{"formula": "Mg3IrIn3Ge2", "sg": "P-62m, No. 189", "xc": "r2SCAN", "calculated band gap with spin-orbit coupling [eV]": 0.00}
{"formula": "Sr3LaAl3TaO12", "sg": "Amm2, No. 38", "xc": "r2SCAN", "calculated band gap with spin-orbit coupling [eV]": 0.00}